2H-MoSe2, Nb substituting for Mo, in the growth that favours it most by r2SCAN+rVV10 with HSE06 band edges (remark: The perfect crystal gains by a distortion that a defect or a carrier set off in another calculation, so it is probably unstable at 0 K, and these numbers are for the undistorted form) => formation energy with Fermi level in mid gap -0.22 eV